compound & space group & system & functional & plasma frequency ωp (r²SCAN, with any spin-orbit correction) [eV] \\
\hline
scandium hafnium titanium nitride ScHfTi6N8 & Fm-3m & spin-orbit: if heavy & the bands' velocities (r2SCAN, with PBEsol's spin-orbit correction) & 6.76 \\